r2SCAN gives NaBiWMoO8 in I-4 a mean Bader basin volume (Na) of 8.2 Å³, a mean Bader basin volume (Bi) of 16.4 Å³, a mean Bader basin volume (W) of 10.1 Å³, a mean Bader basin volume (Mo) of 9.8 Å³ and a mean Bader basin volume (O) of 14.2 Å³.
r2SCAN predicts that TlCu2O2(SeO4)2 in C2/m has a mean Bader basin volume (Tl) of 29.5 Å³, a mean Bader basin volume (Cu) of 8.3 Å³, a mean Bader basin volume (Se) of 8.6 Å³ and a mean Bader basin volume (O) of 15.7 Å³.
r2SCAN predicts that MnPdAl2 in P4/mmm has a mean Bader basin volume (Mn) of 15.3 Å³, a mean Bader basin volume (Pd) of 23.1 Å³ and a mean Bader basin volume (Al) of 9.1 Å³.
r2SCAN gives Pt2Te in C2/m a mean Bader basin volume (Pt) of 18.9 Å³ and a mean Bader basin volume (Te) of 20.2 Å³.
r2SCAN gives MgPd2Zn2Ga2 in R-3m a mean Bader basin volume (Mg) of 5.5 Å³, a mean Bader basin volume (Pd) of 21.0 Å³, a mean Bader basin volume (Zn) of 14.5 Å³ and a mean Bader basin volume (Ga) of 16.5 Å³.
r2SCAN predicts that BaSrAuGeSi2 in Fmmm has a mean Bader basin volume (Ba) of 26.8 Å³, a mean Bader basin volume (Sr) of 20.1 Å³, a mean Bader basin volume (Au) of 30.1 Å³, a mean Bader basin volume (Ge) of 27.2 Å³ and a mean Bader basin volume (Si) of 24.2 Å³.
r2SCAN+rVV10 gives C12H14I2N2O8 in P-1 a mean Bader basin volume (C) of 10.3 Å³, a mean Bader basin volume (H) of 5.3 Å³, a mean Bader basin volume (O) of 18.9 Å³, a mean Bader basin volume (N) of 10.8 Å³ and a mean Bader basin volume (I) of 13.2 Å³.
r2SCAN+rVV10 predicts that C14H16CuN8O10 in P-1 has a mean Bader basin volume (Cu) of 9.4 Å³, a mean Bader basin volume (C) of 8.3 Å³, a mean Bader basin volume (O) of 15.7 Å³, a mean Bader basin volume (N) of 13.1 Å³ and a mean Bader basin volume (H) of 3.3 Å³.
r2SCAN gives VCr4Ga in C2/m a mean Bader basin volume (V) of 11.9 Å³, a mean Bader basin volume (Cr) of 13.1 Å³ and a mean Bader basin volume (Ga) of 16.1 Å³.
r2SCAN+U gives CuZnCoF6 in C2/c a mean Bader basin volume (Cu) of 9.2 Å³, a mean Bader basin volume (Zn) of 8.6 Å³, a mean Bader basin volume (Co) of 9.1 Å³ and a mean Bader basin volume (F) of 12.6 Å³.
r2SCAN+U predicts that BaGd2CoO5 in Immm has a mean Bader basin volume (Ba) of 23.5 Å³, a mean Bader basin volume (Gd) of 14.4 Å³, a mean Bader basin volume (Co) of 8.9 Å³ and a mean Bader basin volume (O) of 13.4 Å³.
r2SCAN gives BaAu2As2 in P21/m a mean Bader basin volume (Ba) of 25.3 Å³, a mean Bader basin volume (Au) of 23.6 Å³ and a mean Bader basin volume (As) of 21.8 Å³.
r2SCAN+rVV10 gives C18H15NO4 in P-1 a mean Bader basin volume (C) of 9.4 Å³, a mean Bader basin volume (H) of 6.1 Å³, a mean Bader basin volume (O) of 14.6 Å³ and a mean Bader basin volume (N) of 13.4 Å³.
r2SCAN gives Y3Pd4Zn2 in C2/m a mean Bader basin volume (Y) of 15.7 Å³, a mean Bader basin volume (Pd) of 24.6 Å³ and a mean Bader basin volume (Zn) of 16.7 Å³.
r2SCAN predicts that Pd3Bi2Se in C2/c has a mean Bader basin volume (Pd) of 18.4 Å³, a mean Bader basin volume (Bi) of 23.7 Å³ and a mean Bader basin volume (Se) of 19.7 Å³.
r2SCAN gives HoIn3 in Pm-3m a mean Bader basin volume (Ho) of 18.1 Å³ and a mean Bader basin volume (In) of 26.2 Å³.
r2SCAN+rVV10 gives Ag2SbS3 in Imm2 a mean Bader basin volume (Ag) of 20.9 Å³, a mean Bader basin volume (Sb) of 21.0 Å³ and a mean Bader basin volume (S) of 24.8 Å³.
r2SCAN gives Y2TiInN in P4/mmm a mean Bader basin volume (Y) of 16.2 Å³, a mean Bader basin volume (Ti) of 15.9 Å³, a mean Bader basin volume (In) of 36.8 Å³ and a mean Bader basin volume (N) of 15.0 Å³.
r2SCAN gives CaSc5Ag6 in Immm a mean Bader basin volume (Ca) of 13.6 Å³, a mean Bader basin volume (Sc) of 12.4 Å³ and a mean Bader basin volume (Ag) of 28.6 Å³.
r2SCAN predicts that TiPd2Cu in P4/mmm has a mean Bader basin volume (Ti) of 9.5 Å³, a mean Bader basin volume (Pd) of 17.9 Å³ and a mean Bader basin volume (Cu) of 12.1 Å³.
r2SCAN gives Nb3InC in Cmcm a mean Bader basin volume (Nb) of 15.8 Å³, a mean Bader basin volume (In) of 22.9 Å³ and a mean Bader basin volume (C) of 11.4 Å³.
r2SCAN+U+rVV10 predicts that RbNaMnCl4 in P21/m has a mean Bader basin volume (Rb) of 28.4 Å³, a mean Bader basin volume (Na) of 10.0 Å³, a mean Bader basin volume (Mn) of 13.3 Å³ and a mean Bader basin volume (Cl) of 35.2 Å³.
r2SCAN predicts that Zr6TaIn5 in Cmmm has a mean Bader basin volume (Zr) of 18.0 Å³, a mean Bader basin volume (Ta) of 24.6 Å³ and a mean Bader basin volume (In) of 25.7 Å³.
r2SCAN predicts that FeGa2Se4 in I-4 has a mean Bader basin volume (Fe) of 14.8 Å³, a mean Bader basin volume (Ga) of 14.7 Å³ and a mean Bader basin volume (Se) of 31.8 Å³.